DFT results

monoclinic Bi2S3SbSc6 [C2/m, #12]
functional: PBEsol
unit-cell volume: 501.1 Å³
number of atoms in the cell: 24

monoclinic AsBiRu [P2_1/c, #14]
functional: r2SCAN
unit-cell volume: 254.8 Å³
number of formula units Z: 4

MnO(OH) [Cmc21]
functional: r²SCAN+U+rVV10
unit-cell volume: 146.1 Å³
number of formula units Z: 4

3R-molybdenum diselenide
functional: GFN1-xTB (tight binding)
remark: doubtful: it relaxed to a cell whose proportions differ from the given one's by over 8%
unit-cell volume (hexagonal axes, Z = 3): 181.5 Å³

rhombohedral Br6Cu2RbSb [R-3, #148]
functional: r²SCAN+rVV10
unit-cell volume (hexagonal axes, 30 atoms): 1024 Å³

trigonal Ag3PrSb2 [P-3m1, #164]
functional: r2SCAN
unit-cell volume (Z = 1): 142.0 Å³
volume per atom: 23.66 Å³

tetragonal AlPd2 [I4/mmm, #139]
functional: PBEsol
unit-cell volume (Z = 2): 84.79 Å³

NdTe [Fm-3m]
functional: PBE
unit-cell volume: 268.0 Å³
number of formula units Z: 4
volume per atom: 33.50 Å³

tetragonal CaLaNi [I4mm, #107]
functional: rSCAN
unit-cell volume (6 atoms): 166.4 Å³

monoclinic Ag2HgS3SeSi [Cm, #8]
functional: PET-MAD-S 1.6 (machine-learned potential)
unit-cell volume (Z = 2): 370.4 Å³

β-CdP2 [P43212]
functional: r2SCAN
unit-cell volume: 561.1 Å³
number of formula units Z: 8

rhombohedral H3NaO4Si [R-3, #148]
functional: r²SCAN+rVV10
unit-cell volume (hexagonal axes): 521.1 Å³
number of atoms in the cell: 54

Ba2Ag2HfSe4S [Cm]
functional: PET-OMAD-S (machine-learned potential)
unit-cell volume (20 atoms): 503.5 Å³

tetragonal Ir4PdSc5 [P4/mmm, #123]
functional: r2SCAN
unit-cell volume (10 atoms): 169.4 Å³
volume per atom: 16.94 Å³

tetragonal PdPt3 [P4/mmm, #123]
functional: PBEsol
unit-cell volume: 59.39 Å³
number of atoms in the cell: 4

AgPtO3 [R-3]
functional: r2SCAN
unit-cell volume (hexagonal axes, Z = 6): 379.2 Å³
volume per atom: 12.64 Å³

Mn3O4 [C2/c]
functional: r²SCAN+U
unit-cell volume (Z = 4): 328.2 Å³
volume per atom: 11.72 Å³

cubic CdErYZn [F-43m, #216]
functional: PBEsol
unit-cell volume (Z = 4): 377.4 Å³

tetragonal Ba2IrNZn [P4/mmm, #123]
functional: HISS+SOC
unit-cell volume (5 atoms): 126.7 Å³

monoclinic Al4As4GaInP2 [C2/m, #12]
functional: GFN1-xTB (tight binding)
unit-cell volume: 413.9 Å³
number of atoms in the cell: 24

orthorhombic CdSe3Th [Cmcm, #63]
functional: SevenNet-l3i5 (machine-learned potential)
unit-cell volume: 527.1 Å³
number of formula units Z: 4
volume per atom: 26.36 Å³

cubic RhSn16Sr32 [Im-3m, #229]
functional: r2SCAN
unit-cell volume (98 atoms): 4085 Å³

thorium brannerite (ThTi2O6)
functional: SG4
unit-cell volume: 229.0 Å³
number of formula units Z: 2
volume per atom: 12.72 Å³

monoclinic Ge2SnTe3 [Cm, #8]
functional: PBEsol
unit-cell volume (Z = 2): 345.6 Å³